Simulation summary

formula	space group	functional	conventional cell volume [Å³]	number of atoms in the cell
Ca3Pt2Si2	Pbcm	r²SCAN	598.6	28